Computed values

rock-salt LaSb (Fm-3m) by DFT (PBEsol) => density of states within about 0.4 eV of the Fermi level 0.200 states/eV per atom, shear modulus (Hill average) 31.50 GPa, Young's modulus (Hill average) 79.93 GPa, elastic constant C11 145.2 GPa, elastic constant C12 13.86 GPa, elastic constant C44 18.31 GPa
tetragonal MgNb2O6 (magnesium niobate) (P4_2/mnm, #136), electrons in the conduction band by HSE06+SOC => Seebeck coefficient at 300 K (doping 1e+18 per cm³) -666 μV/K, Seebeck coefficient at 300 K (doping 1e+19 per cm³) -468 μV/K, Seebeck coefficient at 300 K (doping 1e+20 per cm³) -270 μV/K, Seebeck coefficient at 300 K (doping 1e+21 per cm³) -83 μV/K
trigonal SnBi4Te7 (P-3m1, #164) by rev-vdW-DF2 => density 7.44 g/cm³, energy above competing phases 1 meV/atom
monoclinic MgAgGe2O6 (C2/c, #15) by r2SCAN meta-GGA => electrons per atom (filled shells, Ag 4d) 9.4, band centre from the valence band top (filled shells, Ag 4d) -2.93 eV, electrons per atom (filled shells, Ge 4s) 0.5, band centre from the valence band top (filled shells, Ge 4s) -8.17 eV, electrons per atom (filled shells, Ge 4p) 1.0, band centre from the valence band top (filled shells, Ge 4p) -5.01 eV
trigonal NiTlRbCl6 (P312, #149) by r2SCAN+U+rVV10 => sizes of spin moments (with spin-orbit coupling, Ni) 1.69 μB, net spin moment (with spin-orbit coupling) 2.00 μB per formula unit
YVO4(100) [I4_1/amd] on a CdSe(10-10) [P6_3mc] substrate by r2SCAN+rVV10 => work of separation 0.32 J/m², shortest distance across 2.40 Å, interface dipole -0.63 eV
C10H7Bi3 (P-1), on the lattice of C10H7Sb3 by r2SCAN+rVV10 => calculated smallest direct gap 0.590 eV
orthorhombic CuNb5 (Cmmm, #65) by DFT (PBEsol) (remark: without LO-TO splitting) => highest zone-center phonon frequency 242 cm⁻¹
monoclinic VTiLiO5 (C2/c, #15) by r2SCAN meta-GGA => quadrupole coupling size (Ti) 52.0 MHz, highest NQR line (Ti) 11.0 MHz, field gradient Vzz (V) 1.39 ×10²¹ V/m², field gradient's asymmetry (V) 0.54, quadrupole coupling size (V) 1.75 MHz, highest NQR line (V) 0.364 MHz
beta-beryllia, (001)-plane biaxial strain: -0.5% by GW (G0W0@PBEsol) => calculated smallest direct gap 10.06 eV [expt.: unstrained BeO (P63mc): band gap = 10.59 eV (ground-state structure, not zinc-blende)]
tetragonal Co4Fe5 (I4/mmm, #139) by r2SCAN meta-GGA => net magnetic moment 2.4 μB per atom
orthorhombic AgCaF3 (Pnma, #62), (100) face, top layer 2 F, then AgF by r2SCAN meta-GGA => filled surface states above valence top 0.18 eV, tensile surface stress averaged over directions 0.6 N/m
monoclinic Mo2CrSe4S2 (Pc, #7), for T = 300 K by r2SCAN+rVV10 => median speed (heat carriers along the best direction) 2.7 km/s, median lifetime (heat carriers along the best direction) 29 ps
tetragonal AlMn3 (I4/mmm, #139) by r2SCAN meta-GGA => bulk modulus 100 GPa
tetragonal MgSnN2 (magnesium tin nitride) (I-42d, #122), (110) face, 3.4 Å slab by DFT (PBEsol) => surface energy 1.5 J/m²
Ba8Pd3Cu (R-3m) by r2SCAN+rVV10 => volume 44 Å³ per atom
rhombohedral MgS (magnesium sulphide) (R3m, #160) by r2SCAN meta-GGA => formation energy -1.6 eV per atom [expt.: MgS (Fm-3m): formation enthalpy = -347.5 kJ/mol, or -1.801 eV/atom]
rhombohedral Ga2Ni3S2 (R-3m, #166) by r2SCAN meta-GGA => resistivity times mean free path along worst axis 18.6 ×10⁻¹⁶ Ω m², spin polarisation of current 1 %
orthorhombic SbO2 (diantimony tetroxide) (Pna2_1, #33), valence-band holes by HSE06+SOC => Seebeck coefficient at 600 K (doping 1e+18 per cm³) 722 μV/K, Seebeck coefficient at 600 K (doping 1e+19 per cm³) 524 μV/K, Seebeck coefficient at 600 K (doping 1e+20 per cm³) 328 μV/K, Seebeck coefficient at 600 K (doping 1e+21 per cm³) 148 μV/K
tetragonal InKTe2 (I4/mcm, #140) by r2SCAN+SOC (remark: The undoped crystal's own electrons and holes change the coefficient by 10 μV/K or more up to 10¹⁸ per cm³ at 900 K, and the second set's often at heavier doping and lower temperature too. Those values hang on the gap, and on giving electrons and holes the same relaxation time. r2SCAN usually makes a gap too narrow. HSE06 gives these bands a gap of 1.58 eV) => undoped Seebeck coefficient (a, 900 K) -322 μV/K, undoped Seebeck coefficient (c, 900 K) -487 μV/K
TiNbCo4Ag2 (P-4m2) by DFT (PBEsol) => volume 13 Å³ per atom
hexagonal SnPt3La2 (P6_3/mmc, #194) by r2SCAN meta-GGA => mean Bader basin volume (La) 21.6 Å³, mean Bader basin volume (Pt) 26.0 Å³, mean Bader basin volume (Sn) 24.7 Å³
monoclinic C11H11ClN2O4 (P2_1, #4) by r2SCAN+rVV10 => nearest neighbours (H–N) 1.01 Å, nearest neighbours (C–H) 1.08 Å, nearest neighbours (C–O) 1.23 Å, nearest neighbours (C–C) 1.39 Å, nearest neighbours (C–Cl) 1.74 Å
Cu3AgCl4 (I-42m), +1.6% biaxial strain in the (001) plane by GFN1-xTB (tight binding) => volume 22 Å³ per atom